Task: estimate the r²SCAN+rVV10 result for C14H12CuN6NiO2 (C2/c).
Answer: E above hull 246 meV atom⁻¹, atomisation energy per atom 5.05 eV atom⁻¹ and theoretical density 1.89 g/cc

Task: estimate the r²SCAN+rVV10 result for C8H5BrN4 (P2_1/c).
Answer: E above hull 327 meV atom⁻¹, atomisation energy per atom 5.13 eV atom⁻¹ and theoretical density 2.01 g/cc

Q: What does r²SCAN give for KRaBiTeO6 (P4/nmm)?
A: The E above hull is 0.0 meV atom⁻¹, the atomisation energy per atom is 4.18 eV atom⁻¹, the theoretical density is 7.46 g/cc and the formation energy E_f calculated with spin–orbit coupling (SOC) is -1.728 eV atom⁻¹.

Q: What does r²SCAN give for Mg5SnO4(BO3)2 (C2/m)?
A: The E above hull is 0.0 meV atom⁻¹, the atomisation energy per atom is 5.68 eV atom⁻¹, the theoretical density is 3.96 g/cc and the formation energy E_f calculated with spin–orbit coupling (SOC) is -2.757 eV atom⁻¹.

In the lab, Cu6Zn3As4S12 (nowackiite, R3) shows a density of 4.3 g/cm³ (single crystal, calculated from cell, X-ray).
Q: What does r²SCAN give for Cu6Zn3As4S12 (P1)?
A: The E above hull is 34 meV atom⁻¹, the atomisation energy per atom is 3.42 eV atom⁻¹ and the theoretical density is 4.38 g/cc.

Task: estimate the r²SCAN result for GdYAg2O4 (P-3m1).
Answer: E above hull 4 meV atom⁻¹, atomisation energy per atom 5.58 eV atom⁻¹ and theoretical density 6.48 g/cc

Q: What does r²SCAN+rVV10 give for C22H4F8O2 (P-1)?
A: The E above hull is 296 meV atom⁻¹, the atomisation energy per atom is 5.80 eV atom⁻¹ and the theoretical density is 2.03 g/cc.

Q: What does r²SCAN+rVV10 give for C14H10Cl4Fe2N8 (P2_1/c)?
A: The E above hull is 189 meV atom⁻¹, the atomisation energy per atom is 5.04 eV atom⁻¹ and the theoretical density is 2.13 g/cc.

Task: estimate the r²SCAN result for Na3SbO(PO4)2 (P212121).
Answer: E above hull 0.0 meV atom⁻¹, atomisation energy per atom 4.77 eV atom⁻¹, theoretical density 3.28 g/cc and formation energy E_f calculated with spin–orbit coupling (SOC) -2.226 eV atom⁻¹

Task: estimate the r²SCAN result for Tl2Np2O7 (C2/m).
Answer: E above hull 33 meV atom⁻¹, atomisation energy per atom 5.43 eV atom⁻¹, theoretical density 8.48 g/cc and formation energy E_f calculated with spin–orbit coupling (SOC) -2.451 eV atom⁻¹

Q: What does r²SCAN give for Gd2MgGeO6 (R-3)?
A: The E above hull is 32 meV atom⁻¹, the atomisation energy per atom is 6.12 eV atom⁻¹ and the theoretical density is 7.59 g/cc.

Task: estimate the r²SCAN result for K2TlAl3F12 (R-3m).
Answer: E above hull 34 meV atom⁻¹, atomisation energy per atom 4.88 eV atom⁻¹, theoretical density 3.80 g/cc and formation energy E_f calculated with spin–orbit coupling (SOC) -3.478 eV atom⁻¹

Q: What does r²SCAN+U+rVV10 give for Fr3FeCl5 (I4/mcm)?
A: The E above hull is 15 meV atom⁻¹, the theoretical density is 4.71 g/cc and the formation energy E_f calculated with spin–orbit coupling (SOC) is -1.915 eV atom⁻¹.

Q: What does r²SCAN give for Cs2SnP4O13 (P-1)?
A: The E above hull is 0.0 meV atom⁻¹, the atomisation energy per atom is 5.11 eV atom⁻¹, the theoretical density is 3.64 g/cc and the formation energy E_f calculated with spin–orbit coupling (SOC) is -2.350 eV atom⁻¹.

Q: What does r²SCAN+rVV10 give for PbSiH2F8 (C2/m)?
A: The E above hull is 71 meV atom⁻¹, the atomisation energy per atom is 4.26 eV atom⁻¹, the theoretical density is 4.67 g/cc and the formation energy E_f calculated with spin–orbit coupling (SOC) is -2.589 eV atom⁻¹.

Task: estimate the r²SCAN+rVV10 result for Na2TcI8 (C2/m).
Answer: E above hull 82 meV atom⁻¹, atomisation energy per atom 2.42 eV atom⁻¹, theoretical density 4.12 g/cc and formation energy E_f calculated with spin–orbit coupling (SOC) -0.541 eV atom⁻¹

Task: estimate the r²SCAN result for Bi5Ru2O12 (C2/m).
Answer: E above hull 22 meV atom⁻¹, atomisation energy per atom 4.29 eV atom⁻¹, theoretical density 8.73 g/cc and formation energy E_f calculated with spin–orbit coupling (SOC) -1.098 eV atom⁻¹

Task: estimate the r²SCAN+U result for MgCr3(SO4)6 (P1).
Answer: E above hull 75 meV atom⁻¹ and theoretical density 2.88 g/cc

Task: estimate the r²SCAN+U result for Cs2RbPuCl6 (P2_1/c).
Answer: E above hull 8 meV atom⁻¹ and theoretical density 3.54 g/cc

Experiment gives FeGaO3 (orthorhombic, Pna21) a density of 5.53 g/cm³ (single crystal, X-ray density, Ga(2-x)Fe(x)O3 with x near 1, X-ray diffraction).
Task: estimate the r²SCAN+U result for FeGaO3 (gallium ferrite) (P1).
Answer: E above hull 15 meV atom⁻¹ and theoretical density 5.51 g/cc

When Ca2(CO3)F2 (Pbcn) is measured, the density is 3.1 g/cm³ (brenkite, specific gravity).
Task: estimate the r²SCAN result for brenkite (Ca2(CO3)F2).
Answer: E above hull 10 meV atom⁻¹, atomisation energy per atom 5.86 eV atom⁻¹ and theoretical density 3.17 g/cc

Task: estimate the r²SCAN+U result for MgNi2Fe3Sb(PO4)6 (P1).
Answer: E above hull 76 meV atom⁻¹, theoretical density 3.71 g/cc and formation energy E_f calculated with spin–orbit coupling (SOC) -2.155 eV atom⁻¹

Q: What does r²SCAN+rVV10 give for Sr8As3PBr4 (R-3m)?
A: The E above hull is 1 meV atom⁻¹, the atomisation energy per atom is 3.98 eV atom⁻¹ and the theoretical density is 4.11 g/cc.

Q: What does r²SCAN give for CaPu2Se4 (I-42d)?
A: The E above hull is 13 meV atom⁻¹, the atomisation energy per atom is 4.71 eV atom⁻¹, the theoretical density is 8.06 g/cc and the formation energy E_f calculated with spin–orbit coupling (SOC) is -2.015 eV atom⁻¹.

Task: estimate the r²SCAN+rVV10 result for Cs2PtCl4 (cesium tetrachloroplatinate) (P4/mmm).
Answer: E above hull 45 meV atom⁻¹, atomisation energy per atom 3.49 eV atom⁻¹, theoretical density 4.02 g/cc and formation energy E_f calculated with spin–orbit coupling (SOC) -1.641 eV atom⁻¹

Task: estimate the r²SCAN+rVV10 result for RbInSnCl6 (P312).
Answer: E above hull 50 meV atom⁻¹, atomisation energy per atom 3.20 eV atom⁻¹, theoretical density 3.02 g/cc and formation energy E_f calculated with spin–orbit coupling (SOC) -1.548 eV atom⁻¹

Task: estimate the r²SCAN+U result for Ni5(PO4)4 (P-1).
Answer: E above hull 76 meV atom⁻¹ and theoretical density 3.91 g/cc

Q: What does r²SCAN give for Sr2BiCuO6 (C2/m)?
A: The E above hull is 60 meV atom⁻¹, the atomisation energy per atom is 4.48 eV atom⁻¹, the theoretical density is 6.37 g/cc and the formation energy E_f calculated with spin–orbit coupling (SOC) is -1.751 eV atom⁻¹.

As measured, BaGeO3 (hexagonal) has a density of 4.73 g/cm³.
Task: estimate the r²SCAN result for orthorhombic barium germanate.
Answer: E above hull 15 meV atom⁻¹, atomisation energy per atom 5.37 eV atom⁻¹ and theoretical density 5.02 g/cc

Task: estimate the r²SCAN+U result for RbMn3O6 (C2/m).
Answer: E above hull 0.0 meV atom⁻¹ and theoretical density 3.86 g/cc

Experimentally, Sc6WO12 (R-3) has a formation enthalpy of -6577.2 kJ/mol, or -3.5878 eV/atom.
Task: estimate the r²SCAN result for Sc6WO12 (R-3).
Answer: E above hull 0.0 meV atom⁻¹, atomisation energy per atom 7.05 eV atom⁻¹, theoretical density 4.98 g/cc and formation energy E_f calculated with spin–orbit coupling (SOC) -3.557 eV atom⁻¹

Q: What does r²SCAN+rVV10 give for Y3SI7 (P3m1)?
A: The E above hull is 28 meV atom⁻¹, the atomisation energy per atom is 4.11 eV atom⁻¹, the theoretical density is 4.57 g/cc and the formation energy E_f calculated with spin–orbit coupling (SOC) is -1.704 eV atom⁻¹.